Calculated properties

* Nb2SiTe4 [P-1]: AMSET without the carriers' screening of phonons (r2SCAN's bands fitted to HSE06's, with spin-orbit coupling) AMSET hole drift mobility at T = 600 K 100 cm2/V·s, maximum p-type power factor at 600 K from AMSET 34.8 μW/(cm K²), S (AMSET, p = 10¹⁹ cm⁻³, T = 600 K) 309 uV/K, ZT_max (p-type, T = 600 K, κph assumed) 1.20, hole mobility μh at 600 K along the second-highest-mobility axis (AMSET) 76 cm2/V·s, intrinsic hole–polar-phonon scattering rate at 600 K 17.3 per ps
* Al2SiTe [I-42d]: AMSET without the carriers' screening of phonons (r2SCAN's bands fitted to HSE06's, with spin-orbit coupling) AMSET hole drift mobility at T = 600 K 56 cm2/V·s, maximum p-type power factor at 600 K from AMSET 32.4 μW/(cm K²), S (AMSET, p = 10¹⁹ cm⁻³, T = 600 K) 394 uV/K, ZT_max (p-type, T = 600 K, κph assumed) 0.89, hole mobility μh at 600 K along the second-highest-mobility axis (AMSET) 60 cm2/V·s, intrinsic hole–polar-phonon scattering rate at 600 K 47.8 per ps